InPd₅Sc₆ (Immm); r2SCAN; nearest-neighbour Sc–Pd distance 2.83 Å; nearest-neighbour Sc–In distance 2.95 Å
Al₄IrFe₃ (Pmmm); r2SCAN; nearest-neighbour Fe–Al distance 2.54 Å; nearest-neighbour Ir–Al distance 2.55 Å
Ag6AuSb (P-1); r2SCAN; shortest Ag–Ag distance 2.71 Å; nearest-neighbour Ag–Au distance 2.87 Å; nearest-neighbour Ag–Sb distance 2.93 Å
AgSe₃ (I4/mmm); r2SCAN; shortest Se–Se distance 2.69 Å; nearest-neighbour Ag–Se distance 2.80 Å
Cu6Zn5Al (Cmmm); r2SCAN; nearest-neighbour Cu–Al distance 2.53 Å; nearest-neighbour Cu–Zn distance 2.53 Å
Ac2InSbO7 (Imma); r2SCAN; nearest-neighbour Sb–O distance 2.00 Å; nearest-neighbour In–O distance 2.16 Å; nearest-neighbour Ac–O distance 2.36 Å
CoFe₁₄Ge (Cmmm); r2SCAN; shortest Fe–Fe distance 2.45 Å; nearest-neighbour Fe–Co distance 2.47 Å; nearest-neighbour Fe–Ge distance 2.48 Å
ordered MgTe₀.₇₅Se₀.₂₅ (P4̄m2); r2SCAN+rVV10; nearest-neighbour Mg–Se distance 2.61 Å; nearest-neighbour Mg–Te distance 2.77 Å